| formula | symmetry | method | result |
|---|---|---|---|
| SrAlF₆ | Fm3̄m | r2SCAN | unit cell volume (32 atoms) 594.9 Å³ |
| In3Al2P3As2 | R3m | HSE06 | volume of the conventional unit cell (hexagonal axes) 737.0 Å³; number of formula units Z 3 |
| NaAg₂AlF₆ | R3̄ | r2SCAN | volume of the conventional unit cell (hexagonal axes, 30 atoms) 371.1 Å³; volume per atom 12.37 Å³ |
| RbSrBr₃ | Pnma | r2SCAN | volume of the unit cell (Z = 4) 775.4 Å³ |
| LiAg₂PSe₄ | I4̄ | PBEsol | unit cell volume 375.3 Å³; number of atoms in the cell 16 |
| InBiS | C2/m | PET-OMat-S+D3(BJ) (machine-learned potential) | unit cell volume (Z = 4) 343.9 Å³ |
| rock-salt SnAs | Fm-3m | PBE | unit cell volume (Z = 4) 195.7 Å³; volume per atom 24.46 Å³ |
| ordered Sr₀.₅Ca₀.₅Se | R3̄m | r2SCAN+rVV10 | unit cell volume (hexagonal axes) 336.8 Å³; number of atoms in the cell 12 |
| LiMoAlSi | P4/nmm | PBEsol | conventional cell volume (Z = 2) 107.1 Å³ |
| GaAlBSb₃ | C222₁ | PBEsol | unit cell volume 590.8 Å³; number of atoms in the cell 24 |
| Bi₂HfF₁₁ | Ibam | r2SCAN | unit-cell volume (56 atoms) 872.5 Å³; volume per atom 15.58 Å³ |
| KRbNaInF₆ | F4̄3m | HSE06 | cell volume (40 atoms) 656.1 Å³; volume per atom 16.40 Å³ |
| vacancy-ordered double perovskite K₂SnBr₆ | Fm3̄m | r2SCAN | unit cell volume 1203 Å³; number of atoms in the cell 36; volume per atom 33.42 Å³ |
| L12 CoPt₃ | - | rev-vdW-DF2 | volume of the conventional unit cell 57.76 Å³; number of atoms in the cell 4 |
| HfZr₃ | P6₃/mmc | r2SCAN | unit cell volume 185.4 Å³; number of formula units Z 2 |
| In₂Ga₂PAs₃ | R3m | PBE | cell volume (hexagonal axes) 621.9 Å³; number of formula units Z 3 |
| CoNi₃Al₄ | Im3̄m | MEAM (force field) | volume of the unit cell (16 atoms) 190.2 Å³ |
| Sc₃Sb₂S | P3̄m1 | HSE06 | cell volume 134.6 Å³; number of formula units Z 1 |
| CaCdC₂O₆ | P2₁/c | MACE-MPA-0 (machine-learned potential) | cell volume 253.5 Å³; number of formula units Z 2 |
| Ta2NbMn3Co3Ga3 | Imm2 | HSE06 | volume of the conventional unit cell (Z = 2) 305.8 Å³ |
| MgMoO₄ | C2/c | r2SCAN | unit cell volume (24 atoms) 272.1 Å³; volume per atom 11.34 Å³ |
| Li₂H₄O₂BrI | Pmm2 | r2SCAN+D3(BJ) | unit cell volume (Z = 1) 138.1 Å³; volume per atom 13.81 Å³ |
| PtZn₃ | I4/mmm | r2SCAN | cell volume V 111.5 Å³; number of formula units Z 2; volume per atom 13.93 Å³ |
| InGeO3 | P-31m | LDA | unit-cell volume (Z = 2) 142.1 Å³ |
| CoS₂ | Pa3̄ | HSE06 | cell volume V (Z = 4) 177.6 Å³ |
| Ba₂AgAuAs₂ | P6̄m2 | PET-OMat-S (machine-learned potential) | unit-cell volume (Z = 1) 170.7 Å³ |
| α-Zn₂V₂O₇ | - | r2SCAN | volume of the conventional unit cell 579.3 Å³; number of atoms in the cell 44; volume per atom 13.17 Å³ |
| Sr₂HfAlO₆ | Fm3̄m | r2SCAN | volume of the conventional unit cell (Z = 4) 494.0 Å³; volume per atom 12.35 Å³ |
| ZrMoWO8 | Cc | r2SCAN | cell volume V (44 atoms) 574.5 Å³ |
| KBaVS₄ | P2₁/m | PBE | cell volume 419.7 Å³; number of atoms in the cell 14; volume per atom 29.98 Å³ |
| TaVMoSi6 | P2 | PBE | volume of the conventional unit cell (Z = 1) 123.5 Å³ |
| CaYRhGe₂ | C2/m | r2SCAN | unit cell volume 420.0 Å³; number of atoms in the cell 20 |